DFT results

r2SCAN+rVV10 run on Hg3Te2Cl2 (I2_13) finished: G = 8.8 GPa, E = 23.7 GPa, negative ratio of transverse to axial strain = 0.34, mass per unit volume = 7.63 g/cc, hydrostatic bulk modulus = 24.9 GPa, universal anisotropy index (5G_V/GR + KV/KR − 6) = 0.03; vs measured: density 7.12 g/cm³ (powder)
r2SCAN run on MnNiSi (P2_1/m) finished: manganese 3d density of states at the Fermi energy per eV per manganese atom = 0.33, nickel 3d density of states at the Fermi energy per eV per nickel atom = 0.19, silicon 3p density of states at the Fermi energy per eV per silicon atom = 0.15
r2SCAN with HSE06 band edges run on AlSiP3 (Pnma), C on the P site, on the 8d position, fractional coordinates 0.11, 0.06, 0.61 finished: trap level Et − Ev (-/0) = 0.02 eV, trap depth Ec − Et (-/0) = 0.85 eV
r2SCAN+rVV10 run on RbLiTl2Te2 (Pmc2_1) finished: energy above the ground-state hull = 57 meV/atom, cohesive energy Ec = 2.77 eV atom⁻¹, mass per unit volume = 6.04 g/cc, formation enthalpy with spin-orbit coupling = -0.706 eV atom⁻¹
r2SCAN run on BaSr2ZnO4 (Cmcm) (remark: has imaginary modes) finished: min. phonon freq. (imag. as negative) = -69 cm⁻¹, largest phonon frequency in the Brillouin zone = 597 cm⁻¹, maximum ωLO(Γ) = 597 cm⁻¹
HSE06 run on Hf2Sn2PtSe10 (Cm) finished: calculated VBM–CBM gap = 1.34 eV
r2SCAN+U+rVV10 run on KYCrCl6 (C2/c) finished: average chromium spin moment with its induced spin polarisation included = 4 Bohr magnetons
HSE06+SOC run on BaMg2(PO4)2 (R-3), n-type conduction finished: thermoelectric power at 600 K and a carrier density of 1e+18 cm⁻³ = -476 μV/K, thermoelectric power at 600 K and a carrier density of 1e+19 cm⁻³ = -281 μV/K, thermoelectric power at 600 K and a carrier density of 1e+20 cm⁻³ = -111 μV/K
r2SCAN shifted to the HSE06 gap+SOC run on NH4KI2 (I4_1/amd) finished: n⊥c (λ = 589 nm) = 1.76, index of refraction along c at a wavelength of 589 nm = 1.75
r2SCAN run on CaMnNiAs2 (I-4m2) finished: plasma frequency = 3.50 eV, rms band velocity at the Fermi level = 3.94 ×10⁵ m/s, λ × ρ0 = 18.0 ×10⁻¹⁶ Ω m², minimum plasma frequency = 3.29 eV, largest principal plasma frequency = 3.88 eV, ρ × λ (best axis) = 14.8 ×10⁻¹⁶ Ω m²
r2SCAN with HSE06 band edges run on SrBi6O4(PO4)4 (P-1), N on O's site, site 2i at 0.32 0.91 0.9, in the growth that favours it most (remark: further charges may be stable) finished: formation energy for EF in the middle of the band gap = 2.42 eV
r2SCAN run on Sr3Ga3Ge2TaO14 (P321), at T = 300 K finished: phonon thermal conductivity along the a axis = 1.4 W/(m·K), b-axis lattice thermal conductivity = 1.4 W/(m·K), κL along c = 2.2 W/(m·K)
r2SCAN run on Ba2InSbS5 (Cmc2_1) (remark: signs depend on the cell's orientation) finished: nonlinear optical coefficient d32 = 5.27 pm/V, nonlinear optical coefficient d33 = 4.29 pm/V, nonlinear optical coefficient d31 = 2.63 pm/V
r2SCAN+rVV10 run on SnSe2 (Fdd2), (111) surface finished: semilocal electron affinity χ = E_vac − EC = 4.36 eV, surface ionisation energy I at the semilocal level = 6.19 eV; vs measured: SnSe2 (P-3m1): surface electron affinity 5.18 eV (n-type)
r2SCAN+rVV10 run on CrTi3Se8 (R-3m) finished: chromium 3d density of states at the Fermi energy per eV per chromium atom = 0.38, titanium 3d density of states at the Fermi energy per eV per titanium atom = 0.21, selenium 4p density of states at the Fermi energy per eV per selenium atom = 0.34
r2SCAN run on AmSeS (P21/c) finished: EFG Vzz (Se) = 32.7 ×10²¹ V/m², η of the EFG at Se = 0.82, EFG Vzz (S) = -2.06 ×10²¹ V/m², η of the EFG at S = 0.34, S quadrupolar coupling constant CQ (absolute value) = 3.45 MHz, position of the highest-frequency peak in the sulfur NQR spectrum = 1.76 MHz
r2SCAN run on SrY2In2 (P4/mbm) finished: elastic constant C11 = 85.9 GPa, elastic constant C12 = 23.4 GPa, elastic constant C13 = 36.4 GPa, elastic constant C33 = 59.1 GPa, elastic constant C44 = 33.2 GPa, elastic constant C66 = 36.9 GPa
AMSET (on r2SCAN's bands) run on monoclinic magnesium tungstate finished: electron mobility in the photodiode = 6.2 cm2/V·s, μh (photodiode) = 6.2 cm2/V·s
r2SCAN run on Sc3Ga4Al2 (C2/m) finished: scandium 3d density of states at the Fermi energy per eV per scandium atom = 0.64, gallium 4s density of states at the Fermi energy per eV per gallium atom = 0.031, gallium 4p density of states at the Fermi energy per eV per gallium atom = 0.17, aluminum 3p density of states at the Fermi energy per eV per aluminum atom = 0.13
r2SCAN run on Cu2GeTe2S (Imm2) finished: ε2^inter(0.5 eV) = 24, ε2^inter(0.75 eV) = 16, ε2^inter(1 eV) = 11, ε2^inter(1.25 eV) = 10, ε2^inter(1.5 eV) = 9.3, ε2^inter(2 eV) = 5.1
r2SCAN+rVV10 run on Sr3GaP3 (Cmce), at T = 600 K finished: median phonon mean free path for heat conduction = 26 nm, median vg of heat-carrying phonons = 2.5 km s⁻¹, median relaxation time τ of the heat carriers = 8.7 ps
r2SCAN+rVV10 run on RbSnBr2Cl (I4/mcm) finished: energy above the ground-state hull = 57 meV/atom, cohesive energy Ec = 3.12 eV atom⁻¹, mass per unit volume = 3.73 g/cc, formation enthalpy with spin-orbit coupling = -1.395 eV atom⁻¹
PBEsol run on Ca3OTe2 (P-3m1) finished: heat of formation = -1.84 eV atom⁻¹
HSE06 run on Al3Ga3S6Te2Se (Cm) finished: calculated VBM–CBM gap = 1.16 eV
r2SCAN run on CaPt2Ga (R-3m) finished: ρλ product along the least favorable axis = 23.6 ×10⁻¹⁶ Ω m²
r2SCAN+rVV10 run on Ba2RuIrGe2 (P-4m2) finished: DOS at the Fermi level (SOC included) = 0.54 per eV per atom
PBEsol run on Ba2ScBiPb2O9 (Cmmm) finished: hole conductivity effective mass (directional harmonic mean) = 1.518 m_0
r2SCAN run on LaCo2Sb2 (P4/nmm) finished: plasma frequency = 3.63 eV, rms band velocity at the Fermi level = 4.09 ×10⁵ m/s, λ × ρ0 = 16.2 ×10⁻¹⁶ Ω m², minimum plasma frequency = 2.64 eV, largest principal plasma frequency = 4.03 eV, ρ × λ (best axis) = 13.4 ×10⁻¹⁶ Ω m²
r2SCAN run on Sc4Ni13C4 (Cmmm) finished: cell volume per atom = 11.9 Å^3/atom
r2SCAN run on Sr2Pd4InAs3 (P-4m2) finished: D(EF) = 0.54 per eV per atom
PBEsol+DMFT run on Hf3TiN (Pm-3m) finished: max. long-lived d moment (PM state) = 0.404 Bohr magnetons, largest equal-time local magnetic moment of any d shell = 1.663 Bohr magnetons, quasiparticle mass enhancement 1/Z = 1.200
r2SCAN+rVV10 run on Sr(ClO4)2·4H2O (P-1) finished: average Sr Bader charge = 1.74 e, average H Bader charge = 0.63 e, average Cl Bader charge = 3.36 e, average O Bader charge = -1.12 e